Calculated properties

We ran SevenNet-l3i5 (machine-learned potential) on Ca2In3As3 (space group P4mm, #99) and found that its unit cell volume is 207.3 Å³, its number of atoms in the cell is 8 and its volume per atom is 25.92 Å³. When BaSrTiTe2Se2 (space group P21, #4) is calculated with PBE0+SOC, the unit-cell volume is 484.1 Å³ and the number of formula units Z is 2.